Q: What does r²SCAN+U give for ZnV₄(PO₄)₆ [P-1, #2]?
A: The magnetization M is 0.0 μB per atom.

Q: What does TPSS give for α-Fe₂O₃ [R-3c, #167]?
A: The magnetization M is 1.7 μB per atom.
In experiments on it, the saturation moment per atom is 0.002 μB (α (hematite), in a saturating field, along perpendicular to [111], weak ferromagnetic moment of canted antiferromagnet).